MgZn₂Hg₃Se₄Te₂ [Cm]
functional: AM05
cell volume V (Z = 2): 668.5 Å³
volume per atom: 27.85 Å³

FeCoAl2 [P4/mmm]
functional: DFT-PBEsol
cell volume: 45.45 Å³
number of atoms in the cell: 4

CaAl₂ [R3̄m]
functional: PBEsol+D3
remark: doubtful: it relaxed to a cell whose proportions differ from the given one's by over 8%
cell volume (hexagonal axes, 9 atoms): 201.4 Å³

COTe [R3m]
functional: vdW-DF-cx
conventional cell volume (hexagonal axes, Z = 3): 248.6 Å³

Sc₄BBr₅ [C2/m]
functional: DFT-r2SCAN
conventional cell volume: 471.0 Å³
number of atoms in the cell: 20
volume per atom: 23.55 Å³

LaYSn₂ [Amm2]
functional: DFT-PBEsol
cell volume: 230.9 Å³
number of formula units Z: 2

Y₂BiSc₃O₉ [P6₃cm]
functional: DFT-r2SCAN
volume of the unit cell: 410.7 Å³
number of formula units Z: 2
volume per atom: 13.69 Å³

CdMnTe₂ [Cm]
functional: SevenNet-l3i5 (machine-learned potential)
volume of the unit cell (8 atoms): 273.2 Å³

Lu₂HfIr₃Co₃In₃ [Imm2]
functional: DFT-r2SCAN
remark: not the ground state
volume of the unit cell: 404.2 Å³
number of atoms in the cell: 24

Ag₉In₂Sn [P3̄m1]
functional: DFT-r2SCAN
unit cell volume: 222.5 Å³
number of formula units Z: 1

La₂Ag₂SiSn [P3m1]
functional: PET-OMat-S (machine-learned potential)
volume of the conventional unit cell: 152.1 Å³
number of atoms in the cell: 6

D022 TaPd3 [I4/mmm]
functional: MACE-MPA-0 (a learned potential that was trained on PBE), at its own relaxed structure and not DFT's
unit cell volume (8 atoms): 124.3 Å³
volume per atom: 15.54 Å³

CsRbOs₄O₁₂ [I4̄m2]
functional: SevenNet-0 (machine-learned potential)
remark: doubtful
volume of the conventional unit cell: 540.8 Å³
number of atoms in the cell: 36

CrOF₂ [C2/c]
functional: AM05
volume of the conventional unit cell: 177.4 Å³
number of formula units Z: 4

Ti₂AlB [P6₃/mmc]
functional: BLYP
conventional cell volume (8 atoms): 126.6 Å³
volume per atom: 15.83 Å³

La₄PdN₂ [Cmcm]
functional: DFT-r2SCAN
volume of the unit cell: 641.8 Å³
number of atoms in the cell: 28

LiRu₃C [Pm3̄m]
functional: DFT-PBEsol
cell volume V (5 atoms): 62.42 Å³
volume per atom: 12.48 Å³

LaTeF [P4/nmm]
functional: DFT-PBEsol
conventional cell volume (Z = 2): 136.0 Å³
volume per atom: 22.67 Å³

Ba₄Sn₃SiGe₄ [P1]
functional: DFT-PBEsol
unit cell volume: 356.4 Å³
number of atoms in the cell: 12

GaAl₂P₃ [P3m1]
functional: r2SCANh
cell volume (12 atoms): 244.8 Å³
volume per atom: 20.40 Å³

Cs₂MoCl₄Br₂ [I4/mmm]
functional: DFT-PBEsol
unit cell volume: 552.5 Å³
number of formula units Z: 2

CsPd2Cl8 [P2/m]
functional: r2SCAN+rVV10
cell volume (Z = 1): 310.2 Å³

PdAl₂ [Fm3̄m]
functional: DFT (LDA)
unit cell volume: 199.4 Å³
number of formula units Z: 4

zinc-blende LiBr
functional: SevenNet-0+D3(BJ) (machine-learned potential)
unit-cell volume (8 atoms): 194.6 Å³

PdIn₂ [I4/mcm]
functional: SCAN+rVV10
unit cell volume (12 atoms): 239.0 Å³
volume per atom: 19.92 Å³

Mg₂Ge₂As₃P [C2]
functional: r2SCANh
conventional cell volume (16 atoms): 380.6 Å³
volume per atom: 23.79 Å³

Ti₃Pt₂CuAl₆ [Imm2]
functional: EAM (force field)
volume of the unit cell (24 atoms): 380.3 Å³

Al2InGaP4 [P-42m]
functional: GFN1-xTB (tight binding)
volume of the unit cell: 181.5 Å³
number of formula units Z: 1
volume per atom: 22.68 Å³

HfSTe [R3m]
functional: PBE+D3(BJ)
unit-cell volume (hexagonal axes, Z = 3): 230.9 Å³

AgNCO [Cmcm]
functional: vdW-DF2
remark: doubtful: it relaxed to a cell whose proportions differ from the given one's by over 8%
volume of the conventional unit cell: 268.5 Å³
number of formula units Z: 4
volume per atom: 16.78 Å³

Zn₃S₂Se [P6₃mc]
functional: PBEsol+D3(BJ)
volume of the conventional unit cell: 236.2 Å³
number of formula units Z: 2

InGa₅P₅Sb [P3m1]
functional: vdW-DF3-opt1
unit cell volume: 269.6 Å³
number of atoms in the cell: 12
volume per atom: 22.46 Å³